First-principles data

| compound | symmetry | case | method | remark | result | expt. |
|---|---|---|---|---|---|---|
| HfZr4Se10 | P-3m1 | - | rVV10 | - | lowest zone-center optical phonon frequency (negative if imaginary) 13.82 cm^-1 | - |
| RbK2AlAs2 | Ibam | - | r2SCAN+rVV10 | - | energy above the convex hull 23 meV/atom; cohesion energy 2.73 eV/atom; density 2.95 g cm⁻³ | - |
| P6$_{3}$/mmc Hf$_{2}$S(0001)/P-3c1 Mg$_{4}$Nb$_{2}$O$_{9}$(0001) interface | - | - | r2SCAN+rVV10 | this method failed a lab check: work of separation | ideal work of separation 2.63 J m-2 | - |
| 4H-NbSe2 | P-6m2 | - | r2SCAN+rVV10 | - | L* 65; CIELAB a* (+ red, − green) -2; colour coordinate b* -6; chroma C* 6 | - |
| CuScSe2 | P3m1 | - | PET-OMat-S (machine-learned potential) | - | G$_{VRH}$ 29.32 GPa; Young's modulus (Voigt–Reuss–Hill average) 77.23 GPa; elastic modulus C$_{11}$ 116.3 GPa; elastic modulus C$_{12}$ 48.72 GPa; elastic modulus C$_{13}$ 47.98 GPa; elastic modulus C$_{33}$ 111.9 GPa | - |
| Ba2Mg2CuP3 | P63/mmc | - | r²SCAN | - | avg. Bader vol. (Ba) 26.7 Å³; avg. Bader vol. (Mg) 6.7 Å³; avg. Bader vol. (Cu) 17.8 Å³; avg. Bader vol. (P) 36.9 Å³ | - |
| FrFeCr2O8 | P-3 | - | r2SCAN+U shifted to the HSE06 gap | - | real part of the refractive index at 589 nm with the electric field perpendicular to c 2.17; refractive index along the c axis at 589 nm 2.15 | - |
| MgMoF$_{5}$ | C2/c | - | r2SCAN+U | - | valence-band separation E$_{v1}$ − E$_{v2}$ within the VBM spin channel 0.28 eV | - |
| Ba$_{3}$BiBO$_{3}$ | P6$_{3}$/mmc | - | HSE06 | - | computed minimum direct band gap 2.35 eV | - |
| AgNiTe$_{2}$ | R-3m | - | r²SCAN | - | real part ε$_{1}$ of the complex permittivity for 633 nm light -7.1; imaginary part of the dielectric function at 633 nm 12 | - |
| BaOs$_{2}$P$_{2}$ | I4/mmm | - | r²SCAN | - | unscreened Drude plasma frequency ħω_p 3.32 eV; lowest bare plasma energy over all polarisations 2.10 eV; ħω of the lowest plasmon 13.70 eV; solar absorptance at zero transmittance 56 %; VLT (10 nm film) 40 %; hyperbolic window width 0.18 eV | - |
| Bi$_{3}$S$_{4}$ | R-3m | - | r2SCAN+rVV10 | - | occupation n_6s per Bi atom 2.0; bismuth 6s band centre (filled states only, Fermi level at zero) -11.51 eV; occupation n_6p per Bi atom 2.3; occupation n_3p per S atom 4.6; sulfur 3p band centre (filled states only, Fermi level at zero) -3.98 eV | - |
| PtO$_{2}$ | P6$_{3}$mc | - | r2SCAN+rVV10 | - | energy above the convex hull 73 meV/atom; cohesion energy 4.54 eV/atom; density 10.86 g cm⁻³; ΔH$_{f}$ (incl. SOC) -0.624 eV/atom | PtO2 (P-3m1): density = 10.2 g/cm³; PtO2 (phase not stated): formation enthalpy = -133.3 kJ/mol |
| Fe4Ru8Ga3Ge | R-3m | - | r²SCAN | - | occupation n_3d per Fe atom 6.4; iron 3d band centre (filled states only, Fermi level at zero) -3.70 eV; occupation n_4d per Ru atom 7.5; ruthenium 4d band centre (filled states only, Fermi level at zero) -2.59 eV; occupation n_4s per Ga atom 1.1; gallium 4s band centre (filled states only, Fermi level at zero) -7.50 eV | - |
| Ca3SiO5 | Cm | - | r²SCAN | - | Si–O nearest-neighbor distance 1.62 Å; Ca–O nearest-neighbor distance 2.23 Å | - |
| SrCa$_{2}$O$_{3}$ | P-3m1 | F substituting for O, 1b (0, 0, 0.5) | HSE06 | - | (1+/0) level relative to the valence band maximum 4.97 eV; (1+/0) level's depth below the conduction band minimum 0.03 eV | - |
| CuScF5 | C2/c | - | r2SCAN shifted to the HSE06 gap | - | absorption threshold for vertical transitions at α = 1 μm⁻¹ 5.22 eV; computed E$_{onset}$ − E$_{g}$ 0.06 eV; absorption threshold for vertical transitions at α = 10 μm⁻¹ 6.22 eV; absorption coefficient at 589 nm from direct transitions 0.00 per μm; η$_{max}$ of an ideal 0.5 μm thick solar cell (direct transitions only) 0.0 % | - |
| CsRbSiTe$_{2}$S | C2/m | - | HSE06 | - | computed minimum direct band gap 2.79 eV; computed band gap including spin-orbit coupling 2.66 eV; computed direct gap E$_{g}$,dir with spin-orbit coupling included 2.66 eV | - |
| Rb$_{3}$PbMg$_{2}$Cl$_{9}$ | P-3m1 | - | r2SCAN+rVV10 shifted to the HSE06 gap | - | long-wavelength refractive index 1.74; ε$_{∞}$ 3.04; optical constant n at 589 nm 1.78; optical birefringence (λ → ∞) 0.014; optical birefringence at 589 nm 0.015; Abbe coefficient 33 | - |
| Ba2NiIrZn6 | R-3m | - | r²SCAN | metallic, and in good metals electrons carry most of the heat | Pugh's ratio B/G 2.32; longitudinal wave velocity 3.73 km s⁻¹; S-wave velocity V$_{S}$ 1.95 km s⁻¹; average sound velocity 2.18 km s⁻¹; Debye temperature 234 K; minimal lattice thermal conductivity (k$_{min}$) 0.55 W/(m K) | - |
| Rb2Ni2TeO6 | C2/m | at 300 K | r2SCAN+U | - | phonon frequency at which cumulative κ$_{lat}$ reaches 50% of the total 65 cm^-1; phonon frequency at which cumulative κ$_{lat}$ reaches 90% of the total 212 cm^-1 | - |
| K2AsS3 | C2/m | - | r2SCAN+rVV10 | - | energy above the convex hull 33 meV/atom; cohesion energy 3.29 eV/atom; density 2.30 g cm⁻³ | - |
| Pt2SnS6 | C2/m | S vacancy, site 4i at 0.33 0 0.9 | r2SCAN+rVV10 with HSE06 band edges | further charges may be stable | emission FWHM at 300 K for hole capture in charge state 0 0.32 eV | - |
| Gd$_{2}$Hf$_{2}$O$_{7}$ | Fd-3m | - | Meep, on r2SCAN with the gap of HSE06 | - | wire-grid polarizer extinction ratio at 193 nm 7.7 dB; transmission of the wire grid at 193 nm 53 % | - |
| NiCN$_{2}$ | P6$_{3}$/mmc | T = 300 K | r²SCAN | - | κ$_{L}$ along a 16 W/(m K); κ$_{L}$,b 16 W/(m K); lattice part of the thermal conductivity along c 18 W/(m K) | - |
| Y$_{3}$Si$_{6}$N$_{11}$ | P4bm | - | r²SCAN | - | maximum thickness-shear-mode (TSM) coupling coefficient k² 5.0 %; maximum e$_{31}$,f 0.41 C m⁻²; maximum energy harvesting figure of merit 1.3 GPa | - |
| C$_{8}$H$_{16}$CdCl$_{4}$N$_{6}$ | P-1 | - | r2SCAN+rVV10 shifted to the HSE06 gap | - | principal refractive index at 589 nm (35° from a) 1.69; refractive index (589 nm, 41° from c) 1.75; real part of the refractive index at 589 nm with the electric field 24° off the b axis 1.77 | - |
| BaLaCuO$_{3}$ | Cmcm | - | HSE06 | - | computed minimum direct band gap 3.87 eV; computed band gap including spin-orbit coupling 3.76 eV | - |
| MoFeIr$_{2}$ | P4/mmm | -2.4% strain applied along the [001] axis | HSE06 | - | atomic volume 13.2 Å³ per atom | - |
| Cu$_{9}$Ta$_{16}$O$_{48}$ | Fmmm | - | r2SCAN+U | - | avg. Bader vol. (Cu) 9.7 Å³; avg. Bader vol. (Ta) 9.0 Å³; avg. Bader vol. (O) 12.9 Å³ | - |
| Fe$_{2}$RuPt$_{8}$ | C2/m | - | r²SCAN | - | formation energy -0.16 eV/atom | - |
| stannite Cu$_{2}$CdSnSe$_{4}$ | - | Mn substituting for Cu, x_Mn = 25% | r²SCAN | doubtful: the moment doesn't fit the electron count, so bands are partly filled on this k-mesh | computed largest E$_{g}$ near the Fermi energy 0.356 eV; computed electronic gap between occupied and empty levels 0.000 eV | undoped Cu2CdSnSe4 (I-42m): band gap = 0.9 eV |